MoPt4 [I4/m]
functional: DFT (PBEsol)
conventional cell volume: 149.3 Å³
number of formula units Z: 2

AgCl4Cu3 [P-43m]
functional: GFN1-xTB (tight binding)
conventional cell volume (Z = 1): 178.1 Å³

CMgMn2Sb [P4/mmm]
functional: r2SCAN meta-GGA
conventional cell volume (5 atoms): 77.25 Å³

HHgO5VZn [Pnma]
functional: r²SCAN+rVV10
volume of the unit cell: 413.3 Å³
number of formula units Z: 4

Mo3S3SeTe2 [Cm]
functional: rVV10
unit-cell volume: 383.8 Å³
number of atoms in the cell: 18
volume per atom: 21.32 Å³

YSiGeTaO8 [I-4m2]
functional: DFT (PBEsol)
cell volume V: 274.5 Å³
number of atoms in the cell: 24

AsPRb4Zn [R3m]
functional: DFT (PBEsol)
cell volume (hexagonal axes): 806.2 Å³
number of formula units Z: 3

MgNi2Sb [Immm]
functional: r2SCAN meta-GGA
volume of the conventional unit cell: 114.1 Å³
number of formula units Z: 2
volume per atom: 14.26 Å³

Rb3Dy2ErO6 [C2/m]
functional: r2SCAN meta-GGA
unit cell volume (24 atoms): 405.4 Å³

AgBa2CuS4 [P4/mmm]
functional: HSE06 hybrid DFT
unit cell volume (Z = 1): 201.3 Å³

As7CrCu20O40 [P1]
functional: r²SCAN+U
cell volume (68 atoms): 784.7 Å³

O15Rh5Sr6 [R32]
functional: r2SCAN meta-GGA
volume of the unit cell (hexagonal axes, 78 atoms): 1057 Å³
volume per atom: 13.55 Å³

CsCl-type cobalt monosilicide
functional: PET-OMat-S (machine-learned potential)
unit cell volume: 21.60 Å³
number of atoms in the cell: 2

Th5Be4Ga2Si5 [P3m1]
functional: r2SCAN meta-GGA
cell volume: 633.9 Å³
number of formula units Z: 2

Cd2Ta2O7 (cadmium pyrotantalate) [Fd-3m]
functional: MS1
cell volume (88 atoms): 1141 Å³

Cu2InSn4 [R-3m]
functional: DFT (PBEsol)
unit-cell volume (hexagonal axes): 472.5 Å³
number of atoms in the cell: 21

B10Be2Hf [Cmce]
functional: r2SCAN meta-GGA
unit cell volume: 431.6 Å³
number of atoms in the cell: 52

AlGeMg2Sr [I4mm]
functional: r2SCAN meta-GGA
conventional cell volume (Z = 6): 728.8 Å³

epsilon-FeSi [P213]
functional: DFT (PBEsol)
cell volume: 86.51 Å³
number of formula units Z: 4

AlN6W3 [P6_3/mcm]
functional: r2SCAN meta-GGA
unit-cell volume: 384.8 Å³
number of formula units Z: 4

BaNiO3 [P63mc]
functional: DFT (PBEsol)
unit cell volume (Z = 2): 129.5 Å³

Ba2NiSi3 [P-62m]
functional: r2SCAN meta-GGA
volume of the conventional unit cell (Z = 3): 439.9 Å³

WZ indium(III) arsenide
functional: LAK
unit cell volume: 120.2 Å³
number of formula units Z: 2
volume per atom: 30.04 Å³

AsCa2Li2Sb [P4mm]
functional: DFT (PBEsol)
cell volume V (6 atoms): 173.0 Å³

NNd3Pb [Pm-3m]
functional: HISS
remark: doubtful: the cells may be in different spin or electronic states, so their differences needn't come from the stated change
unit-cell volume: 136.9 Å³
number of atoms in the cell: 5

GaInTe2 [P-6m2]
functional: PBE+D3(BJ)
conventional cell volume: 258.4 Å³
number of formula units Z: 2

BiSc3Se4Te2 [Cm]
functional: r²SCAN+rVV10
unit cell volume (Z = 2): 545.3 Å³

Ag3CaSr2 [P4/mmm]
functional: DFT (PBEsol)
unit-cell volume (Z = 1): 161.5 Å³

In2AlP3 [Cmc21]
functional: r2SCAN meta-GGA
cell volume V: 573.0 Å³
number of formula units Z: 4
volume per atom: 23.88 Å³

Au6Ca2Sn [P-3m1]
functional: r2SCAN meta-GGA
volume of the unit cell (Z = 1): 194.6 Å³

chalcopyrite zinc tin arsenide
functional: WC
volume of the unit cell (Z = 4): 406.2 Å³
volume per atom: 25.38 Å³

ErLiS2 [R-3m]
functional: r²SCAN+rVV10
conventional cell volume (hexagonal axes): 235.4 Å³
number of atoms in the cell: 12